Calculated properties

monoclinic calcium zinc phosphide Ca2Zn2P3 (space group No. 12); r2SCAN with spin–orbit coupling (remark: The undoped crystal's own electrons and holes change the coefficient by 10 μV/K or more up to 10¹⁸ per cm³ at 600 K and up to 10¹⁹ at 900 K, and the second set's often at heavier doping and lower temperature too. Those values hang on the gap, and on giving electrons and holes the same relaxation time. r2SCAN usually makes a gap too narrow. HSE06 gives these bands a gap of 0.98 eV); thermoelectric power of the undoped crystal along its lowest-resistivity direction at room temperature 88 uV/K; thermoelectric power of the undoped crystal along its lowest-resistivity direction at 600 K 35 uV/K; thermoelectric power of the undoped crystal along its lowest-resistivity direction at 900 K 32 uV/K; thermoelectric power of the undoped crystal along its second-best conducting axis at room temperature 147 uV/K; thermoelectric power of the undoped crystal along its second-best conducting axis at 600 K 78 uV/K; thermoelectric power of the undoped crystal along its second-best conducting axis at 900 K 51 uV/K
monoclinic sodium tungsten oxide Na2W4O13 (space group No. 12); r2SCAN with spin–orbit coupling; thermoelectric power of the undoped crystal along its lowest-resistivity direction at 900 K -568 uV/K; thermoelectric power of the undoped crystal along its second-best conducting axis at 900 K -924 uV/K
tetragonal Ag3SbSe4 (space group No. 121); r2SCAN with spin–orbit coupling (remark: The undoped crystal's own electrons and holes change the coefficient by 10 μV/K or more up to 10¹⁹ per cm³ at 300 K, up to 10²⁰ at 600 K and up to 10²⁰ at 900 K, and the second set's often at heavier doping and lower temperature too. Those values, of which some even have their sign reversed, hang on the gap, and on giving electrons and holes the same relaxation time. r2SCAN can close a real gap. HSE06 gives these bands a gap of 0.45 eV); intrinsic S at room temperature -63 uV/K; intrinsic S at 600 K -48 uV/K; intrinsic S at 900 K -35 uV/K
monoclinic ordered Mg0.5Cd0.5O (space group No. 8); r2SCAN with spin–orbit coupling; intrinsic S at 900 K -668 uV/K
Zn4Se3S (space group R3m); r2SCAN with spin–orbit coupling; intrinsic S at 900 K -744 uV/K
tetragonal Ca4AsNSe (space group No. 107); HSE06 with spin–orbit coupling; Seebeck coefficient along a at zero doping and T = 900 K -351 uV/K
trigonal WMo3Se4S4 (space group No. 156); r2SCAN with spin–orbit coupling (remark: The undoped crystal's own electrons and holes change the coefficient by 10 μV/K or more up to 10¹⁸ per cm³ at 600 K and up to 10¹⁹ at 900 K, and the second set's often at heavier doping and lower temperature too. Those values hang on the gap, and on giving electrons and holes the same relaxation time. r2SCAN usually makes a gap too narrow. HSE06 gives these bands a gap of 0.90 eV); intrinsic S at room temperature -240 uV/K; intrinsic S at 600 K -114 uV/K; intrinsic S at 900 K -67 uV/K
orthorhombic ordered Ga0.2Al0.8Sb (space group No. 44); HSE06 with spin–orbit coupling; intrinsic S at 900 K -148 uV/K